{"compound": "Cs3Y2(NH2)9", "space_group": "R-3c", "method": "r2SCAN + spin-orbit coupling", "valence-band spin splitting [meV]": 0.00, "linear-in-k valence-band spin-splitting parameter [eV Å]": 0.00, "conduction band spin-splitting energy [meV]": 0.00, "spin-splitting strength α in the conduction band [eV Å]": 0.00}